Simulation summary

compound	space group	theory	ΔE_hull [meV/atom]	cohesive energy [eV/atom]	electronic DOS g(E_F) [per eV per atom]	bare Sommerfeld coefficient [mJ/(mol K²)]	crystallographic density D_x [g/cm3]	DFT+SOC formation energy [eV/atom]
TiTa4W3	Pmmm	DFT (r2SCAN)	22	7.61	0.84	15.84	16.2	-0.061